DFT results

crystal & space group & functional & average distance d$_{avg}$ from P to the 4 nearest atoms [Å] \\
\hline
MgHgSn$_{2}$As$_{3}$P & P1 & DFT (r2SCAN) & 2.544 \\